| compound | space group | theory | result |
|---|---|---|---|
| cubic chromium nitride (100) covered by hexagonal carbon(0001) | - | r2SCAN+rVV10 | shortest interatomic distance across the interface 3.26 Å; interfacial dipole 0.46 eV |
| In3Ga12Al | P4/mmm | r2SCAN meta-GGA | ε1 at 633 nm -52; imaginary part of the dielectric function at 633 nm 24 |